First-principles data

| Formula | Space group | Method | Remark | Result |
|---|---|---|---|---|
| tetragonal KTlH2F4 | I422, no. 97 | vdW-DF2 | - | unit cell volume (Z = 2) 247.9 Å³ |
| SrZn4Si3 | P4/mmm | r²SCAN+SOC | - | unit cell volume 144.6 Å³; number of atoms in the cell 8 |
| tetragonal Ba5SrZn2 | I4/mmm, no. 139 | r²SCAN+SOC | - | unit cell volume 770.4 Å³; number of atoms in the cell 16 |
| tetragonal Li2TaAsO6 | P4/m, no. 83 | PET-OMAD-S (machine-learned potential) | - | unit cell volume (Z = 1) 103.2 Å³ |
| rhombohedral Ga4InP4As | R3m, no. 160 | GGA-PBEsol | - | unit cell volume (hexagonal axes) 648.7 Å³; number of formula units Z 3 |
| monoclinic MnO | Cm, no. 8 | GGA-PBEsol | - | unit cell volume 144.7 Å³; number of formula units Z 6; volume per atom 12.06 Å³ |
| tetragonal SiS2 | - | r²SCAN+D3(BJ) | - | unit cell volume (12 atoms) 259.0 Å³ |
| Ba2La2Cu2Ti2O11 | P4/mmm | r²SCAN | - | unit cell volume 245.1 Å³; number of atoms in the cell 19 |
| tetragonal Ca2CdH6 | I4/mmm, no. 139 | SevenNet-l3i5 (machine-learned potential) | doubtful: it relaxed to a cell whose proportions differ from the given one's by over 8% | unit cell volume 208.4 Å³; number of formula units Z 2 |
| tetragonal Zr2N | P42/mnm, no. 136 | r²SCAN | - | unit cell volume 96.91 Å³; number of formula units Z 2; volume per atom 16.15 Å³ |
| HfZrO4 | Pmmn, no. 59 | r²SCAN | - | unit cell volume 134.3 Å³; number of atoms in the cell 12; volume per atom 11.20 Å³ |
| tetragonal Ta3Nb2Zn | P4/mmm, no. 123 | SevenNet-l3i5 (machine-learned potential) | - | unit cell volume (Z = 1) 106.7 Å³ |